Compound	Space group	Method	E_hull [meV per atom]	E_coh per atom [eV/atom]	Density of states at the Fermi energy [per eV per atom]	Unrenormalized Sommerfeld coefficient γ_0 [mJ/(mol K²)]	D_calc [g/cc]	ΔE_f with SOC [eV/atom]
orthorhombic IrMg2Y	Pnma, #62	r²SCAN	20	4.18	0.61	5.72	6.42	-0.503